DFT results

Compound  Space group  Method  Result
CoNiSi  Pnma  DFT-PBEsol  cell volume (12 atoms) 125.3 Å³
Ca-Ir-Zn compound CaIrZn3  P4/nmm, no. 129  DFT-r2SCAN  cell volume (10 atoms) 192.3 Å³
CuAu-ordered Ga2SbAs  P-4m2, no. 115  PET-MAD-S 1.6 (machine-learned potential)  cell volume (4 atoms) 103.1 Å³
Zn4Se3Te  R3m, no. 160  DFT (LDA)  cell volume (hexagonal axes, 24 atoms) 556.0 Å³
Ga2AlAsS3  Cm, no. 8  DFT-r2SCAN  cell volume (Z = 2) 315.4 Å³
Nb-Pt-Co compound Nb2PtCo3  R-3m, no. 166  DFT-PBEsol  cell volume (hexagonal axes, 18 atoms) 237.8 Å³
Ti-Al compound TiAl  P-6m2, no. 187  EAM (force field)  cell volume 35.23 Å³; number of atoms in the cell 2; volume per atom 17.61 Å³
Mo-Pt compound MoPt2  I4/mmm, no. 139  EAM (force field)  cell volume (Z = 2) 91.91 Å³
Ge3N4  I-43d, no. 220  SevenNet-l3i5 (machine-learned potential)  cell volume 324.7 Å³; number of atoms in the cell 28; volume per atom 11.59 Å³
MgCd3S2Se2  Pm, no. 6  SevenNet-0+D3(BJ) (machine-learned potential)  cell volume (8 atoms) 209.5 Å³
MgIn2Se4 (magnesium indium selenide)  I-4, no. 82  DFT (LDA)  cell volume (14 atoms) 371.9 Å³; volume per atom 26.56 Å³
Cs2AcLaSe4  P2/m  SevenNet-l3i5 (machine-learned potential)  cell volume 304.8 Å³; number of atoms in the cell 8
T′-La2CuO4  -  PET-OMat-S (machine-learned potential)  cell volume (14 atoms) 203.9 Å³
Ti-Cu compound TiCu2  P6/mmm, no. 191  DFT-PBEsol  cell volume (Z = 1) 38.29 Å³
Cu2SnP2 (copper tin phosphide)  P-3m1, no. 164  DFT-PBEsol  cell volume (Z = 1) 82.65 Å³
FeCo2PdN (iron cobalt palladium nitride)  P4/mmm, no. 123  OFR2  cell volume 53.99 Å³; number of formula units Z 1